First-principles data

formula; space group; theory; result
Ta₂NbMoP₄; P3m1, trigonal; PBEsol; "unit cell volume 121.5 Å³; number of formula units Z 1; volume per atom 15.18 Å³"
Fe₂Si; P3̄m1, trigonal; PBE; unit cell volume (6 atoms) 64.54 Å³